First-principles data

r2SCAN run on Ta3B4/3C-SiC(001) Schottky contact finished: interface energy per unit area = 1.61 J/m^2
r2SCAN run on LaGe/InGaP2(110) Schottky contact finished: interface energy per unit area = -0.16 J/m^2
r2SCAN run on BeAu/AlGaN2(10-10) Schottky contact finished: interface energy per unit area = 0.74 J/m^2
r2SCAN run on TiCu/Ge(111) Schottky contact finished: interface energy per unit area = -0.31 J/m^2
r2SCAN run on YGa/Ge(001) Schottky contact finished: interface energy per unit area = -0.33 J/m^2
r2SCAN run on Co2Si/CdSe(0001) Schottky contact finished: interface energy per unit area = 1.35 J/m^2
r2SCAN run on ScNi/6H-SiC(000-1) Schottky contact finished: interface energy per unit area = 1.10 J/m^2
r2SCAN run on TiAl2/H-terminated diamond(110) Schottky contact finished: interface energy per unit area = 0.89 J/m^2
r2SCAN run on HfRh/6H-SiC(0001) Schottky contact finished: interface energy per unit area = 1.36 J/m^2
r2SCAN run on CrB on AlN(000-1) finished: interface energy per unit area = 3.60 J/m^2
r2SCAN run on RhPb2/Cd2SeTe(001) Schottky contact finished: interface energy per unit area = 0.31 J/m^2
r2SCAN run on Ru2Si on Si(001), with segregated Sn finished: interface energy per unit area = -0.03 J/m^2
r2SCAN run on Hf2Ni/3C-SiC(110) Schottky contact finished: interface energy per unit area = 1.29 J/m^2
r2SCAN run on VSi2/BAs(001) Schottky contact finished: interface energy per unit area = 1.58 J/m^2
r2SCAN run on TaB/β-Ga2O3(100) Schottky contact finished: interface energy per unit area = 1.23 J/m^2
r2SCAN run on TaPd2/6H-SiC(0001) Schottky contact finished: interface energy per unit area = 1.52 J/m^2
r2SCAN run on WIr on AlGaN2(10-10) finished: interface energy per unit area = 2.57 J/m^2
r2SCAN run on WSi2 on AlGaAs2(110) finished: interface energy per unit area = 1.96 J/m^2
r2SCAN run on Ta2Si/Si(001) Schottky contact, with Mg segregated at the interface finished: interface energy per unit area = 1.39 J/m^2
r2SCAN run on NbSi2/CdTe(001) Schottky contact finished: interface energy per unit area = 1.42 J/m^2
r2SCAN run on NiAl/InP(001) Schottky contact finished: interface energy per unit area = 1.09 J/m^2
r2SCAN run on RuB2/AlAs(001) Schottky contact finished: interface energy per unit area = 1.68 J/m^2
r2SCAN run on VP4/β-Ga2O3(001) Schottky contact finished: interface energy per unit area = 1.08 J/m^2
r2SCAN run on WSi2 on CdSe(000-1) finished: interface energy per unit area = 1.88 J/m^2